Computed values

ZnLi3NaTeO6 [C2, #5]; hybrid DFT (HSE06); theoretical band-gap energy 4.66 eV
Cr2Sr3O6 [I4/mmm, #139]; DFT (PBEsol); lowest zone-center optical phonon frequency (negative if imaginary) 89.37 1/cm
PbTiB2O6 [R-3, #148]; r2SCAN shifted to the HSE06 gap; n∞ 2.07; high-frequency relative permittivity 4.30; refractive index n (λ = 589 nm) 2.14; zero-frequency electronic birefringence Δn(0) 0.082; optical anisotropy Δn (589 nm) 0.084; Abbe number Vd 21
MoW2Se2S4 [P3m1, #156]; r2SCAN+rVV10; n-type DOS effective mass 1.5 m0; conduction band effective density of states Nc at room temperature 4.6e+19 per cm³; energy separation between the two lowest conduction bands 0.33 eV; hole effective mass 0.79 m0; hole density-of-states effective mass 1.8 m0; 300 K effective density of valence-band states NV 5.9e+19 per cm³